First-principles data

formula  space group  system  theory  remark  result
NaInSe2  P-3m1  -  MS2  -  E_f -0.87 eV per atom
half-Heusler HfCoSb  -  -  r²SCAN  -  average on-site force constant of Hf 206 N/m; average on-site force constant of Co 182 N/m; average on-site force constant of Sb 206 N/m
perovskite RbMnF3  -  temp. 300 K  r2SCAN+U  -  third- to second-order force ratio F3/F2 in percent at classical thermal displacements 26; four-phonon scattering as a percentage of all scattering of heat-carrying phonons 21; wave-like tunneling share of κL in percent 11
monoclinic W3MoSe4Te4  Cm, No. 8  -1% [100] uniaxial strain  r2SCAN+D3(BJ)  -  a 28.01 angstrom; b-axis length 3.418 angstrom; lattice constant c 5.909 angstrom; ρ 8.843 g cm⁻³; average nearest-neighbor distance 2.592 angstrom; smallest first-neighbour distance of molybdenum 2.539 angstrom
orthorhombic Rb(HF)(H2PO4)  Pna21, No. 33  -  r2SCAN + spin-orbit coupling  -  valence-band spin splitting Δv 2 meV; conduction-electron spin splitting 0.00 meV
rhombohedral Ca2Mg7  R-3m, No. 166  -  r²SCAN  -  colour parameter L* 90; a* coordinate in CIELAB color space 0.00; yellowness (b*) 2; chroma C* 2
Zr5Ga2Si2  Cmce  -  r²SCAN  -  Si–Si nearest-neighbor distance 2.46 angstrom; Zr–Si nearest-neighbor distance 2.72 angstrom; Zr–Ga nearest-neighbor distance 2.80 angstrom
MgO  Fm-3m  Sc migration by the vacancy mechanism, rock-salt, on Mg's site, paired with a vacancy of Mg, charge -1  r²SCAN  -  migration barrier in all three dimensions 2.95 eV; highest TS energy among impurity hops 2.95 eV
tetragonal Sr2MgMoO6  I4/m, No. 87  (100) face, O-terminated, with O beneath, from the bulk band edges  r²SCAN  -  surface EA 3.86 eV
cubic CdZn3Te4  P-43m, No. 215  -  r2SCAN+rVV10  -  mean Bader basin volume V_Bader of Cd 23.7 Å3; mean Bader basin volume V_Bader of Zn 17.1 Å3; mean Bader basin volume V_Bader of Te 40.6 Å3
orthorhombic PrScO3  Pnma, No. 62  -  HSE06  4f moments left out  net magnetization 0.00 μB per atom
monoclinic Sr3CaHf4O12  Pm, No. 6  -  HSE06  -  net magnetization 0.00 μB per atom
tetragonal YTiCo2  P4/mmm, No. 123  -  r²SCAN  -  calculated electronic band gap 0.00 eV
Sc12Cu6Sn  Im-3  -  r²SCAN  -  number of interstitial electrons per formula unit 0.86
orthorhombic FeSn2  Fddd, No. 70  -  r2SCAN + spin-orbit coupling  -  magnetic anisotropy constant K 0.20 MJ/m³; magnetic anisotropy energy (MAE) 0.073 meV per magnetic atom; magnetocrystalline anisotropy field μ₀H_A 1.1 T; magnetic hardness parameter 1.08; theoretical (BH)_max 42 kJ/m³; spin magnetization μ₀M 0.46 T
monoclinic Mg2Zn5O7  P21, No. 4  (10-1) face  r²SCAN  on (10−1), next to O and Zn  DFT-r2SCAN energy of side-by-side H2 dissociation products -0.44 eV
tetragonal Mg2SnSiAs4  I-4, No. 82  -  r2SCAN+rVV10  -  G 28 GPa; E-modulus 73 GPa
trigonal NaLiNpF6  P-31c, No. 163  -  r²SCAN  -  energy above hull (E_hull) 65 meV/atom; cohesive energy Ec 4.93 eV per atom; ρ 5.05 g cm⁻³
MgSO4·H2O  C2/c  O vacancy, site 4e at 0 0.88 0.25, in the growth that favours it most  r2SCAN with HSE06 band edges  further charges may be stable  formation energy (EF = Eg/2) 2.13 eV
tetragonal Mg4Pd5Zn  P4/mmm, No. 123  -  r²SCAN  -  E_f -0.69 eV per atom
K2NaLiSe2  Ibam  -  r2SCAN+rVV10  -  energy above hull (E_hull) 17 meV/atom; cohesive energy Ec 3.02 eV per atom; ρ 2.82 g cm⁻³
orthorhombic SrCaZnAsP  Cmc21, No. 36  negative charge carriers (e⁻)  r2SCAN + spin-orbit coupling  -  thermopower S with 1e+18 carriers/cm³ at 600 K -498 uV/K; thermopower S with 1e+19 carriers/cm³ at 600 K -303 uV/K; thermopower S with 1e+20 carriers/cm³ at 600 K -132 uV/K; thermopower S with 1e+21 carriers/cm³ at 600 K -55 uV/K
monoclinic Sr2(SeO4)F2  C2/c, No. 15  p-type conduction  HSE06 + spin-orbit coupling  -  max. power factor/τ (T = 300 K) 8.7 ×10¹⁰ W/(m K² s); max. power factor/τ (T = 600 K) 14 ×10¹⁰ W/(m K² s); max. power factor/τ (T = 900 K) 17 ×10¹⁰ W/(m K² s)
F-43m AlSb(100) on I-42d CuInTe2(001), fit 3  -  -  HSE06  not checked against measurements  valence band offset Ev(film) − Ev(substrate) -0.41 eV; conduction band offset Ec(film) − Ec(substrate) 0.31 eV